Simulation summary

formula & symmetry & case & theory & remark & result \\
\hline
RbLi2MnCl6 & P1 & - & HSE06 & - & computed E_gap 1.90 eV \\
ordered HgSe0.8S0.2 & R3m & hole-type charge carriers & r²SCAN+SOC & The undoped crystal's own electrons and holes change the coefficient by 10 μV/K or more up to 10¹⁹ per cm³ at 300 K, up to 10²⁰ at 600 K and up to 10²⁰ at 900 K, and the second set's often at heavier doping and lower temperature too. Those values, of which some even have their sign reversed, hang on the overlap, and on giving electrons and holes the same relaxation time. r2SCAN can close a real gap & maximum power factor divided by relaxation time at 300 K 6.3 ×10¹⁰ W/(m K² s); maximum power factor divided by relaxation time at 600 K 19 ×10¹⁰ W/(m K² s) \\